* Sr2CuO2I in R-3m: r2SCAN formation enthalpy -2.21 eV atom⁻¹
* CH3Cl in Cmc2_1: r2SCAN+rVV10 shifted to the HSE06 gap refractive index n along [100] at λ = 589 nm 1.55, real part of the refractive index for E ∥ b at 589 nm 1.63, refractive index along the c axis at 589 nm 1.64
* ordered In0.75Al0.25P in P-43m: PBEsol, with the gap widened to HSE06's electronic part of the relative permittivity after widening the bandgap to that of HSE06 8.6, static permittivity εs (HSE06-corrected band gap) 11.4
* Ca2SeS in R-3m, (10-14) surface, ending in Ca2SeS over Ca2SeS, from the bulk band edges: r2SCAN surface ionization potential (IP) 4.91 eV
* Co2PdTe4 in Fd-3m: r2SCAN bulk elastic modulus 88 GPa
* KMgZnCl5 in C2/c: r2SCAN+rVV10 Vzz at the K nucleus 2.00 ×10²¹ V/m², quadrupole asymmetry parameter for potassium 0.14, K quadrupolar coupling magnitude 2.91 MHz, highest nuclear quadrupole resonance frequency of potassium 1.46 MHz, Vzz at the Mg nucleus -1.48 ×10²¹ V/m², quadrupole asymmetry parameter for magnesium 0.43
* lithium cyanamide in I4/mmm, substitutional cadmium on the lithium site (Cd_Li): r2SCAN with HSE06 band edges transition level ε(+/−) measured from the VBM 3.08 eV, transition level ε(+/−) measured down from the CBM 1.82 eV
* NdNi4Cd in F-43m, (111) surface, ending in Ni over Nd and, on the other side, ending in Cd over 3 Ni: r2SCAN surface energy γ̄ (mean of top and bottom surfaces) 1.75 J m-2, mean surface stress (fxx + fyy)/2 (tension positive) 2.2 N/m
* HfRuIrSi2 in I-4m2: LDA formation enthalpy -0.83 eV atom⁻¹
* Ga2Sb2STe5, sheet: r2SCAN (remark: doubtful) ionization potential (IP) 4.74 eV
* Mg2SbN in P6_3/mmc: r2SCAN phonon free energy at 50 K 52 meV atom⁻¹, phonon free energy at 100 K 49 meV atom⁻¹, phonon free energy at 200 K 34 meV atom⁻¹, phonon free energy at 298 K 11 meV atom⁻¹, phonon free energy at 600 K -99 meV atom⁻¹, phonon free energy at 1000 K -301 meV atom⁻¹
* C18H12N2O4Zn in P-1: r2SCAN+rVV10 conduction-band effective mass 14.00 m₀
* Cu2HgGeTe2Se2 in C2: r2SCAN+rVV10 shear modulus μ 23.0 GPa, elastic modulus (E) 61.2 GPa, Poisson's ratio (μ) 0.33, theoretical density 6.64 g/cc, bulk modulus −V(∂P/∂V) 60.0 GPa, universal elastic anisotropy (AU) 0.93
* Cd5Hg2STe6 in Cm, +2.4% biaxial strain in the (001) plane, other dimensions held: HSE06 calculated E_gap 0.87 eV
* K3LiHf2S6 in C2/m: r2SCAN Hf quadrupolar coupling magnitude 118 MHz, highest nuclear quadrupole resonance frequency of hafnium 25.2 MHz
* Sr3AsClBr2 in P4/mmm, +1% biaxial strain in the (001) plane: HSE06 mean atomic volume 34.8 Å^3/atom
* Y4Pd3PtBi4 in P-43m: PET-OMat-S (machine-learned potential) arithmetic mean of the Voigt and Reuss shear moduli 39.63 GPa, VRH Young's modulus 101.3 GPa, elastic tensor component C11 123.0 GPa, elastic tensor component C12 52.88 GPa, elastic tensor component C44 43.02 GPa, νH 0.279
* Cs2PbUS4 in P2/m: r2SCAN+rVV10 maximum sphere-projected spin moment 1.92 μ_B
* Ca2InSbN in P4/mmm: r2SCAN imaginary part of the interband dielectric function at 3 eV 12, imaginary part of the interband dielectric function at 5 eV 8.6
* Fr3YF7 in Cm: r2SCAN density of states effective mass for electrons 2.9 m₀, conduction band effective density of states Nc at 300 K 1.2e+20 cm⁻³, hole effective mass 4.3 m₀, hole density-of-states effective mass 7.2 m₀, effective density of states at the valence band edge at 300 K 4.8e+20 cm⁻³, energy offset ΔE to the next same-spin valence band 0.08 eV
* Ta6FeRu in Amm2, superlattice with a 1 + 1 repeat: PBEsol mean atomic volume 16.1 Å^3/atom
* ScCu4In in F-43m, holes: r2SCAN with spin–orbit coupling (remark: The undoped crystal's own electrons and holes change the coefficient by 10 μV/K or more up to 10²¹ per cm³ at 300 K, up to 10²¹ at 600 K and up to 10²¹ at 900 K, and the second set's often at heavier doping and lower temperature too. Those values hang on the overlap, and on giving electrons and holes the same relaxation time. r2SCAN can close a real gap. HSE06 gives these bands no gap) Seebeck coefficient S at T = 600 K and doping concentration 1e+18 cm⁻³ 21 μV K⁻¹, Seebeck coefficient S at T = 600 K and doping concentration 1e+19 cm⁻³ 23 μV K⁻¹, Seebeck coefficient S at T = 600 K and doping concentration 1e+20 cm⁻³ 35 μV K⁻¹, Seebeck coefficient S at T = 600 K and doping concentration 1e+21 cm⁻³ 81 μV K⁻¹
* Ho4IrIn in F-43m: r2SCAN number of electrons per f.u. not assigned to any atom 0.02
* MgAu2ZnAl in P3m1: r2SCAN mean atomic volume 18.0 Å^3/atom